When the Th-Zn compound Th2Zn (space group I4/mcm, No. 140) is calculated with SevenNet-0 (machine-learned potential), the unit cell volume (12 atoms) is 323.5 Å³. When Ta4MnS8 (space group P63/mmc) is calculated with PBE, the unit cell volume (26 atoms) is 482.8 Å³ and the volume per atom is 18.57 Å³. We ran r2SCAN on Ca2Al2Te2S3 (space group P-3m1, No. 164) and found that its unit cell volume (9 atoms) is 248.9 Å³. We ran mBEEF on TaCoNi (space group Imma) and found that its unit cell volume (Z = 4) is 146.1 Å³. When the calcium iron gallium carbide Ca2Fe2Ga2C (space group C2/m, No. 12) is calculated with PBEsol, the unit cell volume is 232.8 Å³, the number of atoms in the cell is 14 and the volume per atom is 16.63 Å³. We ran vdW-DF3-opt1 on Cs4Sr4AsPBi2 (space group I4mm, No. 107) and found that its unit cell volume is 1027 Å³ and its number of formula units Z is 2. We ran PET-MAD-S 1.6 (machine-learned potential) on the Ba-Cu-Sn compound BaCuSn (space group C2/m, No. 12) and found that its unit cell volume is 357.9 Å³, its number of formula units Z is 4 and its volume per atom is 29.82 Å³. When Co2AgSn4 (space group R-3m) is calculated with LDA, the unit cell volume (hexagonal axes) is 391.3 Å³ and the number of atoms in the cell is 21. When SnSi2O6 (space group C222, No. 21) is calculated with RPBE, the unit cell volume (Z = 2) is 301.2 Å³ and the volume per atom is 16.73 Å³. We ran PET-OMat-S (machine-learned potential) on ZnAlSbS (space group R3m, No. 160) and found that its unit cell volume (hexagonal axes) is 305.1 Å³, its number of formula units Z is 3 and its volume per atom is 25.43 Å³. We ran r2SCAN on the Mg-Ru-Cu compound Mg4RuCu3 (space group P4/mmm, No. 123) and found that its unit cell volume (Z = 1) is 120.8 Å³ and its volume per atom is 15.10 Å³. When the manganese molybdenum oxide Mn2Mo3O8 (space group P63mc, No. 186) is calculated with r2SCAN, the unit cell volume (Z = 2) is 296.1 Å³. We ran PET-OMat-S (machine-learned potential) on T′-phase Pr2CuO4 and found that its unit cell volume is 199.1 Å³, its number of atoms in the cell is 14 and its volume per atom is 14.22 Å³. We ran HSE06 on Ta2TiSiC4 (space group P3m1, No. 156) and found that its unit cell volume (Z = 1) is 102.7 Å³ and its volume per atom is 12.84 Å³. We ran PBEsol on Zr2Ta2CoIrSi4 (space group C222) and found that its unit cell volume (Z = 2) is 317.9 Å³. When ordered YFe2Si1.5Ge0.5 (space group Amm2, No. 38) is calculated with HSE06, the unit cell volume is 297.4 Å³, the number of atoms in the cell is 20 and the volume per atom is 14.87 Å³. When CoPSe3 (space group R-3, No. 148) is calculated with LDA, the unit cell volume (hexagonal axes, 30 atoms) is 563.3 Å³ and the volume per atom is 18.78 Å³. We ran WC on ordered Ga0.8Al0.2Sb (space group Imm2, No. 44) and found that its unit cell volume is 573.1 Å³ and its number of atoms in the cell is 20. When Mg2Ni4AsP3 (space group Amm2, No. 38) is calculated with r2SCAN+rVV10+SOC, the unit cell volume is 271.7 Å³ and the number of formula units Z is 2. We ran r2SCAN on BaSrMgSi2O7 (space group P21) and found that its unit cell volume is 348.0 Å³ and its number of atoms in the cell is 24. When Ruddlesden–Popper Sr3Ti2O7 (space group I4/mmm) is calculated with r2SCAN, the unit cell volume (Z = 2) is 309.8 Å³. We ran r2SCAN on BiSb3Te6 (space group Imm2) and found that its unit cell volume is 649.5 Å³ and its number of formula units Z is 2. We ran SevenNet-0 (machine-learned potential) on MgSiO3 (space group C2/m) and found that its unit cell volume is 207.4 Å³ and its number of atoms in the cell is 20. When the cesium gallium telluride CsGaTe3 (space group P21/c, No. 14) is calculated with r2SCAN+rVV10, the unit cell volume (20 atoms) is 783.2 Å³. When rhombohedral graphite (C) (space group R-3m) is calculated with r2SCAN+rVV10, the unit cell volume (hexagonal axes) is 52.43 Å³ and the number of atoms in the cell is 6. We ran vdW-DF-cx on the Ca-Zn compound CaZn5 (space group P6/mmm, No. 191) and found that its unit cell volume is 99.43 Å³ and its number of formula units Z is 1. When the Cu-Ru-Ni compound CuRu4Ni3 (space group P2/m, No. 10) is calculated with r2SCAN, the unit cell volume (Z = 1) is 98.55 Å³ and the volume per atom is 12.32 Å³. We ran MACE-MPA-0 (machine-learned potential) on the titanium nickel silicide TiNiSi (space group P4/nmm, No. 129) and found that its unit cell volume (6 atoms) is 80.56 Å³ and its volume per atom is 13.43 Å³. When Sn3TeSe5 (space group P31m, No. 157) is calculated with r2SCAN+rVV10, the unit cell volume is 247.3 Å³ and the number of formula units Z is 1. When the Pt-Cu-Al compound PtCuAl3 (space group P3m1, No. 156) is calculated with SevenNet-0 (machine-learned potential), the unit cell volume is 78.51 Å³ and the number of atoms in the cell is 5. When Ge3Si (space group P-6m2) is calculated with PET-OMAD-S (machine-learned potential), the unit cell volume is 175.9 Å³ and the number of atoms in the cell is 8. We ran r2SCAN on ilmenite-type LiNbO3 (space group R-3) and found that its unit cell volume (hexagonal axes, 30 atoms) is 334.2 Å³.